Computed values

DFT (r2SCAN) gives Mn2Ru3Ga (space group Cmmm) an electrons per atom (filled shells, Mn 3d) of 5.5, a band centre from the Fermi level (filled shells, Mn 3d) of -2.80 eV, an electrons per atom (filled shells, Ru 4d) of 7.4, a band centre from the Fermi level (filled shells, Ru 4d) of -2.49 eV, an electrons per atom (filled shells, Ga 4s) of 1.1 and a band centre from the Fermi level (filled shells, Ga 4s) of -7.34 eV.

DFT (r2SCAN) predicts that ScTiAs (space group P4/nmm, tetragonal) has an electrons per atom (filled shells, As 4p) of 4.0 and a band centre from the Fermi level (filled shells, As 4p) of -3.92 eV.